Simulation summary

P5Pr (P21/m, monoclinic) by r2SCAN+SOC (remark: The undoped crystal's own electrons and holes change the coefficient by 10 μV/K or more up to 10¹⁸ per cm³ at 300 K, up to 10²⁰ at 600 K and up to 10²⁰ at 900 K, and the second set's often at heavier doping and lower temperature too. Those values, of which some even have their sign reversed, hang on the gap, and on giving electrons and holes the same relaxation time. r2SCAN usually makes a gap too narrow. In the DFT code and without spin-orbit coupling, HSE06 gives these bands a gap of 0.53 eV) => undoped Seebeck coefficient along the best-conducting direction at room temperature 22 μV/K, undoped Seebeck coefficient along the best-conducting direction at 600 K -5 μV/K, undoped Seebeck coefficient along the best-conducting direction at 900 K -22 μV/K, Seebeck coeff. (intrinsic, 2nd most conductive direction, 300 K) -268 μV/K, Seebeck coeff. (intrinsic, 2nd most conductive direction, 600 K) -196 μV/K, Seebeck coeff. (intrinsic, 2nd most conductive direction, 900 K) -164 μV/K
BS4SbSn (P21, monoclinic) by r2SCAN+SOC => undoped Seebeck coefficient along the best-conducting direction at 900 K -760 μV/K, Seebeck coeff. (intrinsic, 2nd most conductive direction, 900 K) 81 μV/K, intrinsic S at T = 900 K along the principal axis with the smallest σ -474 μV/K
P6S18Zn4 (C2/m, monoclinic) by r2SCAN+SOC => undoped Seebeck coefficient along the best-conducting direction at 900 K 789 μV/K, Seebeck coeff. (intrinsic, 2nd most conductive direction, 900 K) -767 μV/K, intrinsic S at T = 900 K along the principal axis with the smallest σ 606 μV/K
CdCu2GeSeTe3 (Cm, monoclinic) by HSE06+SOC => intrinsic Seebeck coefficient at room temperature -230 μV/K, intrinsic Seebeck coefficient at 600 K -166 μV/K, intrinsic Seebeck coefficient at 900 K -122 μV/K
HfLa2N2Se2 (I4/mmm, tetragonal) by r2SCAN+SOC (remark: The undoped crystal's own electrons and holes change the coefficient by 10 μV/K or more up to 10¹⁸ per cm³ at 900 K, and the second set's often at heavier doping and lower temperature too. Those values hang on the gap, and on giving electrons and holes the same relaxation time. r2SCAN usually makes a gap too narrow. HSE06 gives these bands a gap of 1.59 eV) => intrinsic Seebeck coefficient at 600 K -95 μV/K, intrinsic Seebeck coefficient at 900 K -63 μV/K
PtS2 (R-3m) by r2SCAN+SOC (remark: The undoped crystal's own electrons and holes change the coefficient by 10 μV/K or more up to 10¹⁹ per cm³ at 900 K, and the second set's often at heavier doping and lower temperature too. Those values, of which some even have their sign reversed, hang on the gap, and on giving electrons and holes the same relaxation time. r2SCAN usually makes a gap too narrow. HSE06 gives these bands a gap of 1.55 eV) => intrinsic Seebeck coefficient at 600 K -485 μV/K, intrinsic Seebeck coefficient at 900 K -340 μV/K
Cu2HgSe2SiTe2 (C2, monoclinic) by HSE06+SOC => intrinsic Seebeck coefficient at 600 K -341 μV/K, intrinsic Seebeck coefficient at 900 K -262 μV/K
BTe (R-3m) by r2SCAN+SOC => intrinsic Seebeck coefficient at 900 K -133 μV/K
AgAsF6Se3 (C2/m, monoclinic) by r2SCAN+SOC => intrinsic Seebeck coefficient at 900 K -226 μV/K
AgCuS (Pnma) by r2SCAN+SOC (remark: The undoped crystal's own electrons and holes change the coefficient by 10 μV/K or more up to 10¹⁸ per cm³ at 600 K and up to 10¹⁹ at 900 K, and the second set's often at heavier doping and lower temperature too. Those values, of which some even have their sign reversed, hang on the gap, and on giving electrons and holes the same relaxation time. r2SCAN usually makes a gap too narrow) => undoped thermopower at room temperature with ∇T along a -986 μV/K, undoped thermopower at 600 K with ∇T along a -687 μV/K, undoped thermopower at 900 K with ∇T along a -532 μV/K, intrinsic Seebeck coefficient along the b axis at room temperature 823 μV/K, intrinsic Seebeck coefficient along the b axis at 600 K 238 μV/K, intrinsic Seebeck coefficient along the b axis at 900 K 78 μV/K
Al2GeTe (I-42d) by HSE06+SOC => intrinsic Seebeck coefficient at 900 K -131 μV/K
AgHg2BSe4 (I-4) by r2SCAN+SOC (remark: The undoped crystal's own electrons and holes change the coefficient by 10 μV/K or more up to 10¹⁸ per cm³ at 300 K, up to 10¹⁹ at 600 K and up to 10²⁰ at 900 K, and the second set's often at heavier doping and lower temperature too. Those values, of which some even have their sign reversed, hang on the gap, and on giving electrons and holes the same relaxation time. r2SCAN usually makes a gap too narrow. HSE06 gives these bands a gap of 0.59 eV) => intrinsic Seebeck coefficient at room temperature -146 μV/K, intrinsic Seebeck coefficient at 600 K -98 μV/K, intrinsic Seebeck coefficient at 900 K -83 μV/K
Hf2S3Se3 (Pm, monoclinic) by r2SCAN+SOC (remark: The undoped crystal's own electrons and holes change the coefficient by 10 μV/K or more up to 10¹⁸ per cm³ at 600 K and up to 10¹⁹ at 900 K, and the second set's often at heavier doping and lower temperature too. Those values hang on the gap, and on giving electrons and holes the same relaxation time. r2SCAN usually makes a gap too narrow. HSE06 gives these bands a gap of 1.21 eV) => undoped Seebeck coefficient along the best-conducting direction at 600 K -696 μV/K, undoped Seebeck coefficient along the best-conducting direction at 900 K -527 μV/K, Seebeck coeff. (intrinsic, 2nd most conductive direction, 600 K) 640 μV/K, Seebeck coeff. (intrinsic, 2nd most conductive direction, 900 K) 405 μV/K, intrinsic S at T = 600 K along the principal axis with the smallest σ 90 μV/K, intrinsic S at T = 900 K along the principal axis with the smallest σ 101 μV/K
CaSn5Te6 (C2/m, monoclinic) by HSE06+SOC => intrinsic S at room temperature along the principal axis with the smallest σ 6 μV/K, intrinsic S at T = 600 K along the principal axis with the smallest σ -3 μV/K, intrinsic S at T = 900 K along the principal axis with the smallest σ 100 μV/K
cubic I6Rb2Sn by HSE06+SOC => intrinsic Seebeck coefficient at room temperature -505 μV/K, intrinsic Seebeck coefficient at 600 K -272 μV/K, intrinsic Seebeck coefficient at 900 K -202 μV/K
LaInS3 (Pnma) by r2SCAN+SOC (remark: The undoped crystal's own electrons and holes change the coefficient by 10 μV/K or more up to 10¹⁸ per cm³ at 900 K, and the second set's often at heavier doping and lower temperature too. Those values hang on the gap, and on giving electrons and holes the same relaxation time. r2SCAN usually makes a gap too narrow. HSE06 gives these bands a gap of 1.79 eV) => undoped thermopower at 900 K with ∇T along a 109 μV/K, intrinsic Seebeck coefficient along the b axis at 900 K -374 μV/K, undoped c-axis Seebeck coefficient at 900 K -696 μV/K
GaAlP2 (R3m) by r2SCAN+SOC => intrinsic Seebeck coefficient at 900 K -186 μV/K
Ag2BiLaS4 (P2/m, monoclinic) by HSE06+SOC => undoped Seebeck coefficient along the best-conducting direction at 600 K -364 μV/K, undoped Seebeck coefficient along the best-conducting direction at 900 K -184 μV/K, Seebeck coeff. (intrinsic, 2nd most conductive direction, 600 K) 563 μV/K, Seebeck coeff. (intrinsic, 2nd most conductive direction, 900 K) 426 μV/K, intrinsic S at T = 600 K along the principal axis with the smallest σ 419 μV/K, intrinsic S at T = 900 K along the principal axis with the smallest σ 387 μV/K
Ca2NSbZn (P4/mmm, tetragonal) by r2SCAN+SOC (remark: The undoped crystal's own electrons and holes change the coefficient by 10 μV/K or more up to 10²¹ per cm³ at 300 K, up to 10²¹ at 600 K and up to 10²¹ at 900 K, and the second set's often at heavier doping and lower temperature too. Those values hang on the overlap, and on giving electrons and holes the same relaxation time. r2SCAN can close a real gap. HSE06 gives these bands no gap) => intrinsic Seebeck coefficient at room temperature 15 μV/K, intrinsic Seebeck coefficient at 600 K 24 μV/K, intrinsic Seebeck coefficient at 900 K 23 μV/K
β-AlLi (Fd-3m, cubic) by r2SCAN+SOC (remark: The undoped crystal's own electrons and holes change the coefficient by 10 μV/K or more up to 10²⁰ per cm³ at 300 K, up to 10²¹ at 600 K and up to 10²¹ at 900 K, and the second set's often at heavier doping and lower temperature too. Those values, of which some even have their sign reversed, hang on the overlap, and on giving electrons and holes the same relaxation time. r2SCAN can close a real gap. HSE06 gives these bands no gap) => intrinsic Seebeck coefficient at room temperature -17 μV/K, intrinsic Seebeck coefficient at 600 K -24 μV/K, intrinsic Seebeck coefficient at 900 K -27 μV/K
CuBS2 (P21) by r2SCAN+SOC (remark: The undoped crystal's own electrons and holes change the coefficient by 10 μV/K or more up to 10¹⁸ per cm³ at 900 K, and the second set's often at heavier doping and lower temperature too. Those values hang on the gap, and on giving electrons and holes the same relaxation time. r2SCAN usually makes a gap too narrow. HSE06 gives these bands a gap of 1.96 eV) => undoped Seebeck coefficient along the best-conducting direction at 600 K -521 μV/K, undoped Seebeck coefficient along the best-conducting direction at 900 K -350 μV/K, Seebeck coeff. (intrinsic, 2nd most conductive direction, 600 K) -352 μV/K, Seebeck coeff. (intrinsic, 2nd most conductive direction, 900 K) -240 μV/K, intrinsic S at T = 600 K along the principal axis with the smallest σ 42 μV/K, intrinsic S at T = 900 K along the principal axis with the smallest σ 23 μV/K
BeSnAsP (I212121) by r2SCAN+SOC (remark: The undoped crystal's own electrons and holes change the coefficient by 10 μV/K or more up to 10¹⁸ per cm³ at 900 K, and the second set's often at heavier doping and lower temperature too. Those values hang on the gap, and on giving electrons and holes the same relaxation time. r2SCAN usually makes a gap too narrow. HSE06 gives these bands a gap of 1.33 eV) => undoped thermopower at 600 K with ∇T along a -112 μV/K, undoped thermopower at 900 K with ∇T along a -82 μV/K, intrinsic Seebeck coefficient along the b axis at 600 K -204 μV/K, intrinsic Seebeck coefficient along the b axis at 900 K -123 μV/K, undoped c-axis Seebeck coefficient at 600 K 640 μV/K, undoped c-axis Seebeck coefficient at 900 K 452 μV/K
BiCa2OSbSr2 (I4mm, tetragonal) by r2SCAN+SOC (remark: The undoped crystal's own electrons and holes change the coefficient by 10 μV/K or more up to 10¹⁸ per cm³ at 900 K, and the second set's often at heavier doping and lower temperature too. Those values hang on the gap, and on giving electrons and holes the same relaxation time. r2SCAN usually makes a gap too narrow. HSE06 gives these bands a gap of 0.90 eV) => intrinsic Seebeck coefficient at 600 K -99 μV/K, intrinsic Seebeck coefficient at 900 K -76 μV/K
monoclinic Pt3Si by r2SCAN+SOC (remark: The undoped crystal's own electrons and holes change the coefficient by 10 μV/K or more up to 10²¹ per cm³ at 300 K, up to 10²¹ at 600 K and up to 10²¹ at 900 K, and the second set's often at heavier doping and lower temperature too. Those values hang on the overlap, and on giving electrons and holes the same relaxation time) => intrinsic Seebeck coefficient at room temperature 7 μV/K, intrinsic Seebeck coefficient at 600 K 13 μV/K, intrinsic Seebeck coefficient at 900 K 9 μV/K